NiZnB [Cmcm] was studied in r²SCAN, where its total spin moment equals 0.00 μB/formula unit. Within HSE06, rhombohedral CoCu2Al [#160] (remark: another spin order may be lower) is found to have a total spin moment of 1.83 μB/formula unit.